Simulation summary

B1 O9 P2 Ta1 in P2/c, monoclinic, temperature: 300 by r²SCAN -> highest principal lattice thermal conductivity (LTC) at 300 K from an r2SCAN phonon BTE calculation 21.44 W/(m·K), mean κ_lat at 300 K with no phonon–isotope scattering (r2SCAN phonon BTE) 14.40 W/(m·K), four-phonon scattering fraction for heat-carrying modes at 300 K from the Boltzmann transport equation with r2SCAN 4.7 %, thermal-conductivity-weighted median phonon mean free path at 300 K from r2SCAN BTE calculations 56.2 nm, BTE-calculated LTC along the a axis at 300 K using r2SCAN 12.77 W/(m·K), lattice thermal conductivity along the b axis at 300 K (BTE, r2SCAN) 21.44 W/(m·K)
P11 Tl3 in Cm, monoclinic by r2SCAN+rVV10 -> m*_DOS (electrons) 1.1 m0, conduction-band effective DOS at 300 K 2.9e+19 cm⁻³, energy separation to the next conduction band 0.05 eV, hole effective mass 0.81 m0, hole DOS mass m_dh 1.4 m0, effective density of states in the valence band at 300 K 4.1e+19 cm⁻³